DFT results

Within DFT (r2SCAN), tetragonal intermetallic MnNi$_9$Al$_2$ (#123) is found to have an atomic volume of 11.0 Å³ per atom.
a-(Nb$_2$O$_5$)$_{0.265}$(TiO$_2$)$_{0.529}$(Ta$_2$O$_5$)$_{0.206}$ was studied in r2SCAN+rVV10 (remark: a learned potential made the glass), where its vibrational specific heat (harmonic, T = 500 K) equals 0.524 J/g·K and its vibrational specific heat (harmonic, T = 600 K) equals 0.544 J/g·K.
rhombohedral BaMg(SeO$_4$)$_2$ (#148) was studied in DFT (r2SCAN), where its theoretical E$_g$ equals 4.64 eV.
tetragonal intermetallic FeNiPd$_6$ (#123) was studied in DFT (r2SCAN), where its formation enthalpy equals -0.07 eV/atom.